Computed values

With HSE06, we obtain for monoclinic Ba2GaSn2 (C2/m, no. 12) a theoretical E_gap of 0.0 eV.

With r²SCAN+rVV10, we obtain for orthorhombic cesium ruthenate (Cs2RuO4) (Pnma, no. 62) a theoretical E_gap of 1.4 eV.

Calculations on monoclinic BiIn2GaS6 (C2/c, no. 15) with HSE06 yield a theoretical E_gap of 2.2 eV.

With HSE06, we obtain for tetragonal KBaOH (P4/nmm, no. 129) a theoretical E_gap of 2.1 eV.

Calculations on hexagonal CaSc5In3 (P63/mcm, no. 193) with r2SCAN yield a theoretical E_gap of 0.0 eV.

Calculations on monoclinic SnPt3S3Se5 (Pm, no. 6) (+2% equibiaxial strain in (001)) with LDA yield a theoretical E_gap of 0.0 eV.

With r2SCAN, we obtain for hexagonal Y10Ge3Si3 (P-62m, no. 189) a theoretical E_gap of 0.0 eV.

Calculations on K2LiCuH4 (Fddd) with HSE06 yield a theoretical E_gap of 3.1 eV.

Calculations on trigonal InGaAlN3 (P3m1, no. 156) (under 10 GPa) with HSE06 yield a theoretical E_gap of 2.1 eV.

With HSE06, we obtain for tetragonal titanium orthosilicate (TiSiO4) (I-4, no. 82) a theoretical E_gap of 5.9 eV.

Calculations on tetragonal NbAu (P4/mmm, no. 123) (+2% equibiaxial strain in (001)) with PBEsol yield a theoretical E_gap of 0.0 eV.

Calculations on orthorhombic ScNiRuZn (Pmmm, no. 47) with r2SCAN yield a theoretical E_gap of 0.0 eV.

Calculations on tetragonal BaMgAsH (P4/nmm, no. 129) with HSE06 yield a theoretical E_gap of 2.0 eV.

With HSE06, we obtain for tetragonal TiPtHg (P4/nmm, no. 129) ([100], [001] shear strain component = +1.2%) a theoretical E_gap of 0.0 eV.

With r2SCAN, we obtain for orthorhombic Zr2Fe2In (Cmmm, no. 65) a theoretical E_gap of 0.0 eV.

With r2SCAN, we obtain for hexagonal Hf4GaC2S (P-6m2, no. 187) a theoretical E_gap of 0.0 eV.